Calculated properties

DFT-r2SCAN run on LaScZn2 (Fm-3m) finished: hull distance = 74 meV/atom, cohesive energy of the solid = 3.02 eV atom⁻¹, total DOS at the Fermi energy = 1.04 per eV per atom, γ_band = 9.76 mJ/(mol K²), D_calc = 5.74 g/cm3
first-order quasi-harmonic phonons in HSE06 (with r2SCAN's k-mesh correction) run on BaY₂Si₃O₁₀ (P2₁/m) finished: average linear thermal expansion coefficient at 300 K (HSE06) = 4.9 ppm/°C, HSE06 mean CLTE, 300 K to 1000 K = 6.1 ppm/°C, average Grüneisen parameter at 300 K (HSE06) = 0.66, HSE06 thermal pressure coefficient at 300 K = 1.38 MPa/K, Reuss bulk modulus BR at 300 K (HSE06) = 92.1 GPa, heat capacity at constant pressure at 300 K by HSE06 = 277 J/(mol K)